Simulation summary

At the AM05 level, monoclinic GaGe$_3$C$_3$N [Pm] (fixed GaSi$_3$C$_3$N cell) shows an average high-frequency dielectric constant of 6.791 and a direction-averaged n(0) of 2.606.

At the r²SCAN+D4 level, triclinic AlCdZnNaSe$_3$S [P1] shows an average high-frequency dielectric constant of 5.165 and a direction-averaged n(0) of 2.273.

According to r²SCAN+D3(BJ)-ATM, triclinic GaAl$_3$Mg$_4$As$_4$O$_4$ [P1] has an average high-frequency dielectric constant of 6.582 and a direction-averaged n(0) of 2.566.

At the GGA-PBEsol level, tetragonal MgHg$_2$SnTe$_4$ [I-4] (remark: doubtful) shows an average high-frequency dielectric constant of 11.81 and a direction-averaged n(0) of 3.437.

According to GGA-PBEsol, orthorhombic AlInSc$_4$N$_6$ [Amm2] (remark: doubtful) has an average high-frequency dielectric constant of 10.33 and a direction-averaged n(0) of 3.213.

At the r2SCAN meta-GGA level, tetragonal K$_4$RbCsTe$_2$H$_2$ [I4/mmm] (uniaxial [110] strain of -3%) shows an average high-frequency dielectric constant of 3.645 and a direction-averaged n(0) of 1.909.

At the GGA-PBEsol level, Ga4Se2Te3S [P1] (remark: doubtful) shows an average high-frequency dielectric constant of 9.648 and a direction-averaged n(0) of 3.106.

According to r²SCAN+D4, rhombohedral CaLi$_2$Na$_2$P$_2$ [R-3m] (uniaxially strained by -2.4% along [1-100], zero transverse strain) has an average high-frequency dielectric constant of 6.502 and a direction-averaged n(0) of 2.550.